Simulation summary

formula; space group; functional; remark; result
W2VS3Se3; Cm, no. 8; rev-vdW-DF2; -; "volume of the unit cell (Z = 2) 341.9 Å³; volume per atom 18.99 Å³"
Hf6N5; C2/m; PET-MAD-S 1.6 (machine-learned potential); -; "unit cell volume 277.2 Å³; number of atoms in the cell 22"
K2CuIn3Se6; C2/c, no. 15; r2SCAN+D3; -; "unit cell volume 2764 Å³; number of formula units Z 8; volume per atom 28.79 Å³"
Th5Co2; C2/c, no. 15; DFT (r2SCAN); -; "unit cell volume 731.1 Å³; number of formula units Z 4"
PdAuRe2N4; P-6m2, no. 187; DFT (r2SCAN); -; unit cell volume (8 atoms) 91.44 Å³
Ni2AlAs; Pmc21, no. 26; SevenNet-0 (machine-learned potential); -; "cell volume V 107.7 Å³; number of formula units Z 2"
Ag3CaMn4O12; Im-3, no. 204; DFT-PBE; -; "unit cell volume 410.8 Å³; number of atoms in the cell 40; volume per atom 10.27 Å³"
SnSb2Te4; R-3m, no. 166; rev-vdW-DF2; -; volume of the conventional unit cell (hexagonal axes, 21 atoms) 684.8 Å³
SrZn2Te3; P-3m1; PET-OMat-S (machine-learned potential); -; "unit cell volume 170.9 Å³; number of formula units Z 1; volume per atom 28.48 Å³"
SrMg5EuSi3; P4mm, no. 99; PBE+U; -; cell volume (10 atoms) 239.1 Å³
chalcopyrite-ordered Ga2SbAs; -; HSE06+D3; -; "unit cell volume 395.0 Å³; number of formula units Z 4; volume per atom 24.69 Å³"
ScLu3Zr2; P-62m, no. 189; SevenNet-l3i5 (machine-learned potential); -; "conventional cell volume 155.9 Å³; number of atoms in the cell 6"
Ca2AlBiO6; Fm-3m, no. 225; SevenNet-l3i5 (machine-learned potential); -; unit-cell volume (40 atoms) 502.1 Å³
Pd5Ni; P4/mmm, no. 123; hybrid DFT (HSE06); doubtful; cell volume V (Z = 1) 87.08 Å³
V2Mn12P7; P-6, no. 174; DFT (r2SCAN); -; "cell volume (21 atoms) 263.1 Å³; volume per atom 12.53 Å³"
NaCa2N; R-3m, no. 166; DFT (r2SCAN); -; "conventional cell volume (hexagonal axes, 12 atoms) 324.6 Å³; volume per atom 27.05 Å³"